DFT results

Compound & Space group & Case & Method & Remark & Result & measured \\
\hline
Gd3RuO7 & Cmcm, No. 63 & - & HSE06 & - & calculated Eg^dir 2.34 eV & - \\
MgZr6Zn2 & C2/m, No. 12 & - & r²SCAN & - & colour parameter L* 80; CIELAB a* (+ red, − green) 1; CIE 1976 b* coordinate 1; CIELAB chroma C* 1 & - \\
PbSi2CGe2 & Imm2 & - & PET-MAD-S 1.6 (machine-learned potential) & - & V/N 21.1 Å³/atom & - \\
Y2RhPt & Amm2 & - & r²SCAN & metallic, and in good metals electrons carry most of the heat & Pugh's ratio B/G 3.26; speed of sound (longitudinal) 4.05 km/s; transverse sound velocity 1.89 km/s; average speed of sound 2.13 km/s; TD 228 K; lower limit of lattice thermal conductivity 0.56 W/mK & - \\
LuSCl & Pmmn, No. 59 & - & r2SCAN + SOC & - & valence-band spin-splitting energy 0.00 meV; spin-splitting parameter α of the valence band 0.00 eV Å; SOC-induced conduction-band spin splitting 0.00 meV; conduction band spin splitting parameter αc 0.00 eV Å & - \\
SrCa4Au2 & P21/m & - & r²SCAN & - & average Bader charge of Sr 1.19 e; average Bader charge of Ca 1.08 e; average Bader charge of Au -2.74 e & - \\
Zn2ScSbO6(10-14) & R3, No. 146 & - & r²SCAN & - & γ_surf 1.42 J/m2 & - \\
baddeleyite-type TiO2 & P21/c & - & GW (G0W0@r2SCAN) & - & calculated VBM–CBM gap 3.84 eV & TiO2 (anatase, I41/amd): band gap 3.2 eV (bulk) \\
Gd2(C2O4)(HPO3)2·4H2O & P-1 & - & r²SCAN & - & E above hull 110 meV atom⁻¹; cohesive energy 4.88 eV per atom; density ρ 3.30 g/cm3 & - \\
BaFe2P2 & I4/mmm, No. 139 & - & r²SCAN & - & formation energy from the elements -0.81 eV per atom & - \\
AgGe2O2(AsO4) & C2/c, No. 15 & - & r²SCAN & - & C44 19.2 GPa; C55 37.4 GPa; C66 37.5 GPa; C15 26.3 GPa; C25 9.3 GPa; C35 22.7 GPa & - \\
MgHgTeSe & Pm, No. 6 & - & r²SCAN & - & V/N 31.1 Å³/atom & - \\
SrRuO4 & I4_1/amd, No. 141 & calculated at 300 K & r²SCAN & - & ω at 50% κph accumulation 48 cm-1; ω at 90% κph accumulation 122 cm-1 & - \\
CsGdBeS3 & Cmcm, No. 63 & - & r2SCAN+rVV10 & - & calculated VBM–CBM gap 2.96 eV & - \\
LaYO2Br2 & P4mm, No. 99 & - & r2SCAN+rVV10 & - & O 2p orbital occupancy per atom 4.8; occupied O 2p band center relative to the valence band maximum -1.74 eV; Br 4p orbital occupancy per atom 5.4; occupied Br 4p band center relative to the valence band maximum -1.45 eV & - \\
Ca2IrN2 & I4/mmm, No. 139 & - & HSE06 & - & calculated VBM–CBM gap 0.00 eV & - \\
ordered In0.2Al0.8N & I-4m2, No. 119 & - & HSE06 & - & frequency of the lowest Γ-point optical mode (negative values denote imaginary frequencies) 123.9 cm-1 & - \\
MnAgZn2 & Fm-3m, No. 225 & - & r²SCAN & - & D(EF) 0.33 per eV per atom & - \\
SnGe4Se3Te2 & I4mm, No. 107 & - & MACE-MPA-0 (machine-learned potential) & - & formation energy from the elements -0.20 eV per atom & - \\
AcMoO4Br & C2/m & - & r²SCAN & - & electron effective mass at 7° from the a axis 2.2 m₀; effective electron mass at 7° to the ab-plane normal 2.6 m₀; electron effective mass along the b axis 2.8 m₀ & - \\
Sr2NiCuAs2 & P-6m2, No. 187 & - & SevenNet-l3i5 (machine-learned potential) & - & frequency of the lowest Γ-point optical mode (negative values denote imaginary frequencies) 64.51 cm-1 & - \\
Na2AgCeBr6 & C2, No. 5 & - & r2SCAN+U & - & Vzz at the Ag nucleus -2.70 ×10²¹ V/m²; EFG asymmetry parameter η at the Ag site 0.13 & - \\
WMo8 & I4/mmm & (631) surface & r²SCAN & - & γ_surf 3.18 J/m2 & - \\
BaSrCaSeO6 & F-43m & - & r²SCAN & - & conduction-band Fröhlich electron–phonon coupling constant 2.62; Eb (electron polaron) 148 meV; electron polaron effective mass 0.93 m₀; Fröhlich electron-phonon coupling parameter for holes 5.32; hole polaron binding energy 314 meV; averaged LO-phonon energy ELO 54 meV & - \\